When LuBeGe (P6̄m2) is calculated with anisotropic Eliashberg theory in r2SCAN, the superconducting transition temperature from anisotropic Eliashberg theory with the r2SCAN functional is 0.1 K.
We ran anisotropic Eliashberg theory in r2SCAN on Ti₃P₂Se (P6₃/mmc) and found that its superconducting transition temperature from anisotropic Eliashberg theory with the r2SCAN functional is 0.0 K.